{"formula": "ordered Ta1.5Nb0.5IrAl3", "sg": "P3m1", "xc": "PBEsol+DMFT", "electronic heat capacity coefficient γ [mJ/(mol K²)]": 9.048}
{"formula": "Re3P4", "sg": "C2/m", "xc": "DFT (r2SCAN)", "isochoric heat capacity (50 K) [J/(mol K)]": 23.1, "isochoric heat capacity (100 K) [J/(mol K)]": 71.4, "isochoric heat capacity (200 K) [J/(mol K)]": 129.5, "isochoric heat capacity (298 K) [J/(mol K)]": 151.2, "isochoric heat capacity (600 K) [J/(mol K)]": 168.0, "isochoric heat capacity (1000 K) [J/(mol K)]": 172.2}
{"formula": "NiYZn4", "sg": "Pmma", "xc": "DFT (r2SCAN)", "energy above hull [meV/atom]": 47, "cohesive energy [eV/atom]": 2.78, "states at Fermi level [per eV per atom]": 0.46, "unenhanced Sommerfeld coefficient [mJ/(mol K²)]": 6.54, "density [g/cm³]": 7.00}
{"formula": "CS2V2", "sg": "P-3m1", "xc": "PBEsol+DMFT", "electronic heat capacity coefficient γ [mJ/(mol K²)]": 4.375}
{"formula": "CoPt4", "sg": "I4/mmm", "case": "ε_biax = +0.8% in the (001) plane", "xc": "PBEsol+DMFT", "electronic heat capacity coefficient γ [mJ/(mol K²)]": 58.75}
{"formula": "BiRhSn", "sg": "F-43m", "xc": "DFT (r2SCAN)", "energy above hull [meV/atom]": 122, "cohesive energy [eV/atom]": 3.87, "states at Fermi level [per eV per atom]": 0.58, "unenhanced Sommerfeld coefficient [mJ/(mol K²)]": 4.08, "density [g/cm³]": 10.27, "formation energy with spin-orbit coupling [eV/atom]": -0.166}
{"formula": "Ru2Si2Sr", "sg": "I4/mmm", "xc": "PBEsol+DMFT", "electronic heat capacity coefficient γ [mJ/(mol K²)]": 5.030}
{"formula": "Ti2Nb4Al3C3", "sg": "C2/c", "xc": "DFT (r2SCAN)", "energy above hull [meV/atom]": 6, "cohesive energy [eV/atom]": 6.41, "states at Fermi level [per eV per atom]": 0.34, "unenhanced Sommerfeld coefficient [mJ/(mol K²)]": 9.6, "density [g/cm³]": 5.66}
{"formula": "HfNbTe4", "sg": "P2/m", "xc": "r²SCAN+rVV10", "energy above hull [meV/atom]": 48, "cohesive energy [eV/atom]": 4.63, "states at Fermi level [per eV per atom]": 0.42, "unenhanced Sommerfeld coefficient [mJ/(mol K²)]": 5.88, "density [g/cm³]": 7.54, "formation energy with spin-orbit coupling [eV/atom]": -0.713}
{"formula": "CuTa5", "sg": "Cmmm", "xc": "PBEsol+DMFT", "electronic heat capacity coefficient γ [mJ/(mol K²)]": 9.786}
{"formula": "vanadium monosulfide (VS)", "sg": "Cm", "xc": "PBEsol+DMFT", "electronic heat capacity coefficient γ [mJ/(mol K²)]": 2.638}
{"formula": "In3Pt12Sb", "sg": "P4/mmm", "xc": "DFT (r2SCAN)", "energy above hull [meV/atom]": 12, "cohesive energy [eV/atom]": 5.26, "states at Fermi level [per eV per atom]": 0.55, "unenhanced Sommerfeld coefficient [mJ/(mol K²)]": 20.8, "density [g/cm³]": 17.92, "formation energy with spin-orbit coupling [eV/atom]": -0.354}